Calculations on AgCu2PS4 (Pmn21, orthorhombic) with r²SCAN yield a volume of the unit cell of 294.4 Å³ and a number of formula units Z of 2.

With r2SCAN+SOC, we obtain for NaGaIn2Cl6 (R-3, rhombohedral) a volume of the unit cell (hexagonal axes) of 779.7 Å³ and a number of formula units Z of 3.

With TM, we obtain for Ba2OsCoO6 (Fm-3m, cubic) (remark: not the ground state) a volume of the unit cell (40 atoms) of 517.5 Å³.

With GGA-PBEsol, we obtain for rocksalt ZnO a volume of the unit cell (Z = 4) of 78.08 Å³ and a volume per atom of 9.760 Å³.

Calculations on Fe4CoNiB4 (C2/m, monoclinic) with GGA-PBEsol yield a volume of the unit cell of 168.4 Å³ and a number of atoms in the cell of 20.

With HSE, we obtain for LiAgAl2Se4 (I-42m) a volume of the unit cell (Z = 2) of 380.8 Å³.

Calculations on RbBa3Bi4O12 (R-3c, rhombohedral) with r²SCAN yield a volume of the unit cell (hexagonal axes) of 1949 Å³, a number of formula units Z of 6 and a volume per atom of 16.24 Å³.

Calculations on PdInSb (P3m1, trigonal) with SevenNet-l3i5 (machine-learned potential) (remark: doubtful: it relaxed to a cell whose proportions differ from the given one's by over 8%) yield a volume of the unit cell of 70.56 Å³ and a number of formula units Z of 1.